formula; space group; case; method; result
Cd2MgO3; Cmc21; T/K = 300; DFT-r2SCAN; "lattice heat conductivity 8.8 W/m-K; isotope-pure lattice thermal conductivity (LTC) 9.1 W/m-K; κ_lat (grain size 100 nm) 4.9 W/m-K; phononic thermal diffusivity 3.8 mm²/s; ρc_v 2.30 MJ/(m³ K); heat-capacity-weighted mean anharmonic linewidth relative to frequency (%) 1.3"
B2CFe2NY2; P4mm; -; DFT-r2SCAN; density of states at the Fermi energy 0.26 per eV per atom